| Formula | Space group | Case | Method | Remark | Result |
|---|---|---|---|---|---|
| cubic ordered ZnTe0.125Se0.875 | F-43m | antisite Te on the Zn sublattice, Wyckoff position 16e (0.62, 0.62, 0.62), at the chemical potential limit most favorable to the defect | r²SCAN with HSE06 band edges | further charges may be stable | formation energy with Fermi level at valence band top (charge +2) 1.42 eV; formation energy with Fermi level at valence band top (charge +1) 1.63 eV; formation energy with Fermi level at valence band top (charge 0) 2.29 eV; formation energy with Fermi level at valence band top (charge -1) 4.08 eV; formation energy with Fermi level at valence band top (charge -2) 6.18 eV |
| Y11Mg9Co4 | Cmmm | - | r²SCAN | - | magnetic moment 0.00 μB/atom |
| Na4Ni7(PO4)6 | Cm | - | r²SCAN+U | - | elastic constant (C44) 25.4 GPa; elastic constant (C55) 32.7 GPa; elastic constant (C66) 51.8 GPa; elastic constant (C15) -13.9 GPa; elastic constant (C25) -2.3 GPa; elastic constant (C35) -19.7 GPa |
| Fd-3m LuRh2(111) on Fm-3m Cu(111) | - | - | r²SCAN+rVV10 | - | work of separation 3.68 J/m²; shortest distance across 2.60 Å; contact potential 0.309 eV |